DFT results

* VGaF6 (No. 148), (0001) in-plane biaxial strain of +0.75%: PBEsol+U+SOC net magnetic moment μ 0.2 μB per atom
* GeTe(100) (Fm-3m) deposited on AgScO2(01-12) (R-3m): r²SCAN+rVV10 ideal work of separation (W_sep) 0.60 J m⁻², d_min (film–substrate) 2.02 Å, interface dipole 0.74 eV
* (100)-oriented ordered CdTe0.75S0.25 surface (No. 25), Cd2TeS termination above Cd2Te2, from the bulk band edges: HSE06 surface IP 5.7 eV
* SrMg2RhGa (No. 123): r2SCAN (remark: metallic, and in good metals electrons carry most of the heat) Pugh's ratio B/G 2.30, compressional wave velocity 4.58 km/s, shear-wave speed c_s 2.40 km/s, average sound velocity 2.69 km/s, Debye temperature 277 K, minimum lattice thermal conductivity 0.63 W m-1 K-1
* C17H18ClNO (No. 2): r²SCAN+rVV10 m*_h,∥c 4.1 mₑ
* MgCu2(110) (Fd-3m) deposited on Ga(111) (Cmce): r²SCAN+rVV10 ideal work of separation (W_sep) 2.54 J m⁻², d_min (film–substrate) 2.41 Å, ΔΦ (MgCu2 relative to Ga) -0.17 eV
* Mn3Fe4V6O24 (P-1): HSE06 max. abs. magnetic moment per Mn atom (within atomic spheres) 4.16 Bohr magnetons, max. abs. magnetic moment per Fe atom (within atomic spheres) 4.00 Bohr magnetons
* C2/m As2Te3(201) on F-43m InAs(110): r²SCAN+rVV10 with HSE06 band edges E_v(As2Te3) - E_v(InAs) -0.20 eV, E_c(As2Te3) - E_c(InAs) 0.18 eV
* Re2MoS5Te (No. 8): r²SCAN+D3(BJ) formation energy from the elements -0.6 eV atom⁻¹
* Sr2Pt4AgIn3 (No. 115): r2SCAN bare plasma frequency ω_pl 4.06 eV, root-mean-square Fermi velocity 6.08 ×10⁵ m/s, resistivity–mean free path product (ρλ) 19.2 ×10⁻¹⁶ Ω m², minimum plasma frequency 4.06 eV, Drude plasma energy (maximum over directions) 4.07 eV, ρλ product along the best axis 18.7 ×10⁻¹⁶ Ω m²
* Ba2PdZn4Ga3 (No. 115): r2SCAN modulus of rigidity 24.1 GPa, E 63.1 GPa, Poisson coefficient 0.31, crystallographic density D_x 6.52 g cm⁻³, incompressibility K 54.9 GPa, universal anisotropy index (5G_V/G_R + K_V/K_R − 6) 0.72
* (110)-oriented Sc5Te2 surface (No. 63), Sc termination above Sc, Sc and Sc: r2SCAN work function 3.2 eV
* Ga2B3As3Sb2 (No. 44): r2SCAN (remark: without LO-TO splitting) highest phonon wavenumber at q = 0 (without LO–TO splitting) 608 cm⁻¹
* La2NiRhSn4 (No. 38): r2SCAN Fermi-level density of states 0.46 per eV per atom
* paraelectric hexagonal yttrium manganite (No. 194): r²SCAN+U m_h (∥ ab) 0.80 mₑ, m*_h,∥c 8.7 mₑ
* TaPt12Al3 (No. 123): r2SCAN modulus of rigidity 100 GPa, E 266 GPa, Poisson coefficient 0.32, crystallographic density D_x 18 g cm⁻³, incompressibility K 252 GPa, universal anisotropy index (5G_V/G_R + K_V/K_R − 6) 0.19
* BaPtSn (No. 198): r2SCAN phonon cutoff energy 25 meV
* Bi12ZnO20 sillenite: r2SCAN volume 16 A^3/atom
* LiSr2RuN4 (No. 11): r²SCAN shifted to the HSE06 gap n (E ∥ b, λ = 589 nm) 1.45, RI at 589 nm (8° from the c axis) 2.45, 589 nm index of refraction with vibration direction approximately normal to (100) 2.74
* Sr3Ni7N4 (Immm): PBEsol ρλ 24.4 10⁻¹⁶ Ω m², ρλ figure of merit along the optimum axis 11.3 10⁻¹⁶ Ω m², resistivity–mean free path product along the least favorable axis 331.8 10⁻¹⁶ Ω m², spin polarization P of the electric current (P < 0 for minority spin) -9 %
* La2Zn2Ge (No. 12): r2SCAN crystallographic density D_x 6.32 g cm⁻³
* K2Ni(H2P2O7)2·2H2O (No. 2): r²SCAN+U shifted to the HSE06 gap refractive index in the long-wavelength limit 1.53, ε_inf 2.34, refractive index at 589 nm 1.54, static electronic birefringence 0.048, birefringence at 589 nm 0.049, Abbe value 82
* La8Ge3AsTe4 (No. 166): r²SCAN+rVV10 elastic constant C11 106 GPa, elastic constant C12 31.2 GPa, elastic constant C13 43.6 GPa, elastic constant C33 91.3 GPa, elastic constant C44 49.2 GPa, elastic constant C14 -19.2 GPa
* LaZn3Al (No. 107): PBEsol lowest zone-center optical phonon frequency (negative if imaginary) 64.87 cm⁻¹
* Zr2Co3Ga4 (No. 69): r2SCAN bare plasma frequency ω_pl 2.69 eV, root-mean-square Fermi velocity 2.63 ×10⁵ m/s, resistivity–mean free path product (ρλ) 20.5 ×10⁻¹⁶ Ω m², minimum plasma frequency 2.07 eV, Drude plasma energy (maximum over directions) 3.18 eV, ρλ product along the best axis 16.3 ×10⁻¹⁶ Ω m²
* BaLa5Zn6 (No. 65): r2SCAN V_zz(Ba) 1.13 ×10²¹ V/m², electric field gradient asymmetry η at the barium nucleus 0.80, size of the Ba NMR quadrupolar coupling C_Q 6.46 MHz, position of the highest-frequency peak in the barium NQR spectrum 3.56 MHz
* GaVMo3S8 (R3m): r2SCAN Pugh's ratio B/G 1.84, compressional wave velocity 5.81 km/s, shear-wave speed c_s 3.26 km/s, average sound velocity 3.63 km/s, Debye temperature 413 K, minimum lattice thermal conductivity 1.0 W m-1 K-1
* La6SbAs2P3 (No. 12): r²SCAN+rVV10 size of the As NMR quadrupolar coupling C_Q 2.85 MHz, position of the highest-frequency peak in the arsenic NQR spectrum 1.43 MHz
* CsDyS4 (No. 125), S-site vacancy: r²SCAN+rVV10 with HSE06 band edges number of unpaired spins in charge state 0 0.00, number of unpaired spins in charge state -1 1, number of unpaired spins in charge state -2 0.00
* Sb4(P2Se6)3 (P21/c), N on Se's site, site 4e at 0.13 0.15 0.06, in the growth that favours it most: r²SCAN+rVV10 with HSE06 band edges (remark: further charges may be stable) formation energy (charge 0, Fermi level at VBM) 2.60 eV, formation energy (charge -1, Fermi level at VBM) 2.84 eV
* CaYCuTeS2 (No. 63): r2SCAN crystallographic density D_x 4.34 g cm⁻³
* NaTi2SbO6 (No. 99): r2SCAN r2SCAN band gap before spin-orbit correction 2.16 eV